Computed values

1. SrLaCrSnO6 (space group Pc): r2SCAN+U 44 component of the elastic stiffness tensor in Voigt notation 94.8 GPa, 55 component of the elastic stiffness tensor in Voigt notation 90.0 GPa, 66 component of the elastic stiffness tensor in Voigt notation 87.2 GPa, 15 component of the elastic stiffness tensor in Voigt notation -2.1 GPa, 25 component of the elastic stiffness tensor in Voigt notation 0.6 GPa, 35 component of the elastic stiffness tensor in Voigt notation 0.9 GPa
2. Au3InSn (space group Pmmn): r²SCAN 44 component of the elastic stiffness tensor in Voigt notation 10.8 GPa, 55 component of the elastic stiffness tensor in Voigt notation 17.3 GPa, 66 component of the elastic stiffness tensor in Voigt notation 2.2 GPa
3. BaPt6B4 (space group P-3m1, trigonal): r²SCAN 11 component of the elastic stiffness tensor in Voigt notation 214 GPa, 12 component of the elastic stiffness tensor in Voigt notation 162 GPa, 13 component of the elastic stiffness tensor in Voigt notation 112 GPa, 33 component of the elastic stiffness tensor in Voigt notation 440 GPa, 44 component of the elastic stiffness tensor in Voigt notation 28.4 GPa, 14 component of the elastic stiffness tensor in Voigt notation -0.8 GPa
4. Ba2Ni2Al (space group C2/c, monoclinic): r²SCAN 44 component of the elastic stiffness tensor in Voigt notation 11.4 GPa, 55 component of the elastic stiffness tensor in Voigt notation 14.8 GPa, 66 component of the elastic stiffness tensor in Voigt notation 12.0 GPa, 25 component of the elastic stiffness tensor in Voigt notation 5.4 GPa, 35 component of the elastic stiffness tensor in Voigt notation -6.7 GPa
5. CaCuAg2Al2 (space group Cmmm, orthorhombic): r²SCAN 44 component of the elastic stiffness tensor in Voigt notation 55.5 GPa, 55 component of the elastic stiffness tensor in Voigt notation 43.1 GPa, 66 component of the elastic stiffness tensor in Voigt notation 35.5 GPa
6. C5H12MnN2O9 (space group P-1, triclinic): r2SCAN+U+rVV10 11 component of the elastic stiffness tensor in Voigt notation 53.1 GPa, 12 component of the elastic stiffness tensor in Voigt notation 16.2 GPa, 13 component of the elastic stiffness tensor in Voigt notation 17.4 GPa, 22 component of the elastic stiffness tensor in Voigt notation 30.2 GPa, 23 component of the elastic stiffness tensor in Voigt notation 26.8 GPa, 33 component of the elastic stiffness tensor in Voigt notation 66.1 GPa
7. MgWO4 (space group C2/c, monoclinic): r²SCAN (remark: elastically unstable) 11 component of the elastic stiffness tensor in Voigt notation 287 GPa, 12 component of the elastic stiffness tensor in Voigt notation 37.9 GPa, 13 component of the elastic stiffness tensor in Voigt notation 101 GPa, 22 component of the elastic stiffness tensor in Voigt notation 85.3 GPa, 23 component of the elastic stiffness tensor in Voigt notation 51.1 GPa, 33 component of the elastic stiffness tensor in Voigt notation 254 GPa
8. Rb4PtSi2O7 (space group P-1, triclinic): r²SCAN 11 component of the elastic stiffness tensor in Voigt notation 57.1 GPa, 12 component of the elastic stiffness tensor in Voigt notation 30.7 GPa, 13 component of the elastic stiffness tensor in Voigt notation 22.3 GPa, 22 component of the elastic stiffness tensor in Voigt notation 61.0 GPa, 23 component of the elastic stiffness tensor in Voigt notation 35.4 GPa, 33 component of the elastic stiffness tensor in Voigt notation 59.7 GPa
9. C15H16AgN3O3S (space group P-1): r2SCAN+rVV10 44 component of the elastic stiffness tensor in Voigt notation 4.1 GPa, 55 component of the elastic stiffness tensor in Voigt notation 10.4 GPa, 66 component of the elastic stiffness tensor in Voigt notation 1.8 GPa, 14 component of the elastic stiffness tensor in Voigt notation 0.7 GPa, 15 component of the elastic stiffness tensor in Voigt notation 2.9 GPa, 16 component of the elastic stiffness tensor in Voigt notation 0.4 GPa
10. YCo2GeC (space group Cmcm, orthorhombic): r²SCAN 44 component of the elastic stiffness tensor in Voigt notation 61.2 GPa, 55 component of the elastic stiffness tensor in Voigt notation 115 GPa, 66 component of the elastic stiffness tensor in Voigt notation 78.8 GPa
11. Ba5Sr3 (space group Cmmm): r²SCAN 11 component of the elastic stiffness tensor in Voigt notation 12.7 GPa, 12 component of the elastic stiffness tensor in Voigt notation 8.2 GPa, 13 component of the elastic stiffness tensor in Voigt notation 7.0 GPa, 22 component of the elastic stiffness tensor in Voigt notation 20.2 GPa, 23 component of the elastic stiffness tensor in Voigt notation 0.3 GPa, 33 component of the elastic stiffness tensor in Voigt notation 21.3 GPa
12. Sr2Ag3Sn2 (space group C2/m, monoclinic): r²SCAN 44 component of the elastic stiffness tensor in Voigt notation 29.6 GPa, 55 component of the elastic stiffness tensor in Voigt notation 19.4 GPa, 66 component of the elastic stiffness tensor in Voigt notation 25.7 GPa, 15 component of the elastic stiffness tensor in Voigt notation 0.2 GPa, 25 component of the elastic stiffness tensor in Voigt notation -3.8 GPa, 35 component of the elastic stiffness tensor in Voigt notation -3.3 GPa
13. Ta5Ge3 (space group I4/mcm, tetragonal): r²SCAN 11 component of the elastic stiffness tensor in Voigt notation 401 GPa, 12 component of the elastic stiffness tensor in Voigt notation 144 GPa, 13 component of the elastic stiffness tensor in Voigt notation 117 GPa, 33 component of the elastic stiffness tensor in Voigt notation 345 GPa, 44 component of the elastic stiffness tensor in Voigt notation 85.1 GPa, 66 component of the elastic stiffness tensor in Voigt notation 124 GPa
14. KLi2As (space group Pmmn, orthorhombic): r²SCAN 11 component of the elastic stiffness tensor in Voigt notation 76.3 GPa, 12 component of the elastic stiffness tensor in Voigt notation 10.5 GPa, 13 component of the elastic stiffness tensor in Voigt notation 1.9 GPa, 22 component of the elastic stiffness tensor in Voigt notation 30.8 GPa, 23 component of the elastic stiffness tensor in Voigt notation 19.9 GPa, 33 component of the elastic stiffness tensor in Voigt notation 30.8 GPa
15. Sr2AuZn (space group Amm2, orthorhombic): r²SCAN 11 component of the elastic stiffness tensor in Voigt notation 56.6 GPa, 12 component of the elastic stiffness tensor in Voigt notation 26.6 GPa, 13 component of the elastic stiffness tensor in Voigt notation 25.5 GPa, 22 component of the elastic stiffness tensor in Voigt notation 45.2 GPa, 23 component of the elastic stiffness tensor in Voigt notation 25.9 GPa, 33 component of the elastic stiffness tensor in Voigt notation 42.9 GPa
16. Mg3Ag2Ga9 (space group Immm, orthorhombic): r²SCAN 44 component of the elastic stiffness tensor in Voigt notation 20.5 GPa, 55 component of the elastic stiffness tensor in Voigt notation 10.7 GPa, 66 component of the elastic stiffness tensor in Voigt notation 13.8 GPa